Computed values

DFT-r2SCAN gives CuAl$_{2}$CrTi$_{2}$S$_{8}$ in #8 a Cu–S nearest-neighbor distance of 2.24 Å, an Al–S nearest-neighbor distance of 2.27 Å, a Ti–S nearest-neighbor distance of 2.37 Å and a Cr–S nearest-neighbor distance of 2.38 Å.
DFT-r2SCAN gives KBiW$_{2}$O$_{8}$ in #15 a convex hull distance ΔE$_{hull}$ of 0.0 meV/atom, a cohesive energy E$_{c}$ of 5.67 eV/atom, a mass density of 7.46 g/cm³ and a formation enthalpy with spin-orbit coupling of -2.135 eV/atom. Experiment gives it a density of 7.51 g/cm³ (single crystal, calculated from the unit cell, X-ray density).
DFT-r2SCAN predicts that Pb$_{3}$Hg$_{2}$Te$_{5}$ in #166 has a density of states within about 0.2 eV of the Fermi energy of 0.179 states/eV per atom.
r²SCAN+rVV10 gives BaBi$_{2}$CuS$_{4}$ in #63 a Fermi-level DOS projected onto Ba 5d orbitals (per eV per Ba atom) of 0.041, a Fermi-level DOS projected onto Bi 6s orbitals (per eV per Bi atom) of 0.003, a Fermi-level DOS projected onto Bi 6p orbitals (per eV per Bi atom) of 0.42, a Fermi-level DOS projected onto Cu 3d orbitals (per eV per Cu atom) of 0.008 and a Fermi-level DOS projected onto S 3p orbitals (per eV per S atom) of 0.049.
DFT-r2SCAN gives the (001) face of Ca$_{2}$ScRh$_{4}$As$_{3}$ in #115 (As-terminated, with 2 Rh beneath and, on the other side, Ca-terminated, with Rh beneath) a mean surface energy γ of 1.27 J m-2 and a half the trace of the mean surface stress tensor (tensile positive) of 0.7 N/m.
r²SCAN+rVV10 predicts that Zr$_{2}$SiAsTe$_{2}$ in #115 has an electric field gradient V$_{zz}$ at Zr of -1.96 ×10²¹ V/m², a zirconium electric field gradient (EFG) asymmetry parameter of 0.49, an abs(C$_{Q}$) for Zr of 8.33 MHz, a maximum zirconium nuclear quadrupole resonance (NQR) frequency of 2.40 MHz, an electric field gradient V$_{zz}$ at Si of -7.71 ×10²¹ V/m² and a silicon electric field gradient (EFG) asymmetry parameter of 0.00.
DFT-r2SCAN gives stibiotantalite (TaSbO$_{4}$) an electronic contribution to the dielectric constant from r2SCAN of 5.32.
r²SCAN+rVV10 gives MgPtSe$_{2}$ in #71 a B/G of 1.46, a compressional wave velocity of 3.15 km s⁻¹, a v$_{t}$ of 1.88 km s⁻¹, an average speed of sound of 2.08 km s⁻¹, a T$_{D}$ of 219 K and a glass limit of κ$_{lat}$ of 0.48 W/mK.